B<sub>2</sub>As (C2/m) by r2SCAN, on the structure from r2SCAN → ε<sub>∞</sub> (r2SCAN) 8.42
NbBiO<sub>4</sub> (C2/c) by r2SCAN, on the structure from HSE06 → ε<sub>∞</sub> (r2SCAN) 6.13